compound  space group  functional  remark  result
trigonal Ga₄N₃P  P3m1  rev-vdW-DF2  -  unit-cell volume 108.4 Å³; number of atoms in the cell 8
cubic IrCo₇  Fm3̄m  SevenNet-0 (machine-learned potential)  -  volume of the unit cell (Z = 4) 356.7 Å³
Ti3W4  Fmm2  r²SCAN+rVV10  -  volume of the conventional unit cell (28 atoms) 449.3 Å³
GeSc2Se2Te2  C2  PBEsol  -  cell volume V 715.0 Å³; number of formula units Z 4
rhombohedral MgZn₃Se₄  R3m  PET-OMat-S (machine-learned potential)  -  unit cell volume (hexagonal axes) 586.6 Å³; number of formula units Z 3
cubic AgSnSb  F4̄3m  PBEsol  -  unit cell volume 305.5 Å³; number of atoms in the cell 12
tetragonal K₃IF₈  I4/mmm  r2SCAN  -  volume of the conventional unit cell (24 atoms) 398.4 Å³
CsCl-type LiAg  -  PET-OMAD-S (machine-learned potential)  -  unit cell volume 30.00 Å³; number of formula units Z 1; volume per atom 15.00 Å³
hexagonal antiperovskite Ba₃NBi  -  RPBE  -  unit cell volume (Z = 2) 373.1 Å³; volume per atom 37.31 Å³
monoclinic Ga₄As₃P  Cm  PET-MAD-S 1.6 (machine-learned potential)  -  conventional cell volume 354.7 Å³; number of formula units Z 2
trigonal Cd₃SeTe₂  P3m1  PBE  -  cell volume V (Z = 1) 204.2 Å³
tetragonal PtCdSeTe  P4/mmm  optB88-vdW  -  unit-cell volume (Z = 1) 92.96 Å³; volume per atom 23.24 Å³
trigonal CsRbNaBi  P3̄m1  r²SCAN+rVV10  -  conventional cell volume 355.9 Å³; number of formula units Z 2
triclinic Ti₇RuS₂₄  P1  r²SCAN+rVV10  -  cell volume V (Z = 1) 600.3 Å³
CoGa2  Fddd  r2SCAN  -  conventional cell volume (48 atoms) 672.1 Å³; volume per atom 14.00 Å³
rhombohedral BiSb₂Te₄  R3̄m  rev-vdW-DF2  -  volume of the conventional unit cell (hexagonal axes, Z = 3) 692.2 Å³
monoclinic LiNpClF₄  C2/m  r2SCAN  -  cell volume V (28 atoms) 478.2 Å³
tetragonal NaIr₂As₂  I4/mmm  r2SCAN  -  cell volume (10 atoms) 198.1 Å³
hexagonal LiNbO₂ (lithium niobite)  P6₃/mmc  PBEsol  -  unit cell volume 75.22 Å³; number of atoms in the cell 8; volume per atom 9.402 Å³
hexagonal Sc₄AuHgC₂  P6̄m2  r2SCAN  doubtful  volume of the conventional unit cell (Z = 1) 139.4 Å³; volume per atom 17.42 Å³
rhombohedral BiCd₃I₃  R3m  r²SCAN+rVV10  -  unit-cell volume (hexagonal axes) 815.6 Å³; number of formula units Z 3; volume per atom 38.84 Å³
Ti5S8  C2/m  SevenNet-0 (machine-learned potential)  -  volume of the unit cell 474.0 Å³; number of atoms in the cell 26
BeGeAs2  I-42d  r2SCAN  -  unit cell volume 316.3 Å³; number of atoms in the cell 16
cubic V₆GaAs  Pm3̄  r2SCAN  -  unit cell volume (8 atoms) 106.0 Å³
InCr2BS6  P21/c  r²SCAN+rVV10  -  unit cell volume 708.4 Å³; number of formula units Z 4
tetragonal KBiHf₂S₆  P4/mmm  r2SCAN  -  unit cell volume (10 atoms) 241.6 Å³
tetragonal CsCdI₂Br  P4/mmm  MACE-MPA-0 (machine-learned potential)  -  cell volume V (Z = 1) 208.6 Å³; volume per atom 41.71 Å³
Ti10C9Sb2  P-3m1  r2SCAN  -  unit-cell volume 256.8 Å³; number of atoms in the cell 21; volume per atom 12.23 Å³
trigonal NbSiC₂  P3m1  PBE  -  volume of the conventional unit cell (8 atoms) 98.88 Å³
orthorhombic Ba₄SeSTe₂  Pmm2  r2SCAN  -  cell volume V 315.3 Å³; number of formula units Z 1; volume per atom 39.41 Å³
ScRuZnH6  F-43m  r2SCAN  -  cell volume 282.2 Å³; number of formula units Z 4
Cd7ZnTe8  F-43m  r²SCAN+rVV10  -  unit cell volume (64 atoms) 2173 Å³; volume per atom 33.96 Å³